With DFT (r2SCAN), we obtain for Sr2LaMg2In2 (space group R-3m) a magnetization of 0.024 T and a spin polarization P at the Fermi energy of -21 %. Calculations on In24NbV7O56 (space group Fmm2) with hybrid DFT (HSE06) yield a calculated Eg^SOC of 2.85 eV. Calculations on PbBeGeO4 (space group Cm) with r2SCAN shifted to the HSE06 gap yield an index of refraction at 589 nm along a principal axis tilted 5° from a of 1.94, a refractive index (589 nm, nearly ⊥ ab plane) of 1.96 and a real part of the refractive index for E ∥ b at 589 nm of 1.97. With DFT (r2SCAN), we obtain for Ba5Sr3Ir2 (space group Ibam) a calculated Eg^SOC of 0.00 eV. With r2SCAN+rVV10, we obtain for a-Sn–Zn–O (28.6 at.% Sn, 7.1 at.% Zn and 64.3 at.% O) (remark: a learned potential made the glass) a clamped-ion relative permittivity of 4.32 and a total static dielectric constant of 15.7. Calculations on Fe2GaGe (space group Fm-3m) with BEEF-vdW (remark: doubtful: it includes the strain energy of another functional's geometry) yield a heat of formation of 0.01 eV/atom. Calculations on Na4EuGe2Te6 (space group C2) with r2SCAN+rVV10 yield a conduction-band density-of-states effective mass of 0.99 m_e, a Nc at 300 K of 2.5e+19 per cm³, an energy offset of the next same-spin conduction band of 0.21 eV, a density of states effective mass of holes of 32 m_e, a valence-band effective DOS at 300 K of 4.6e+21 per cm³ and an energy offset ΔE to the next same-spin valence band of 0.00 eV. Calculations on CaPdIrO6 (space group P-31c) with DFT (r2SCAN) yield a conduction-band density-of-states effective mass of 25 m_e, a Nc at 300 K of 3.1e+21 per cm³, an energy offset of the next same-spin conduction band of 0.03 eV, a hole eff. mass of 4.5 m_e, a density of states effective mass of holes of 10 m_e and a valence-band effective DOS at 300 K of 8.3e+20 per cm³.